At the r2SCAN meta-GGA level, Mg2Pd2Au7 (space group Immm) shows a closest Pd–Au contact distance of 2.78 Å and a closest Mg–Au contact distance of 2.81 Å.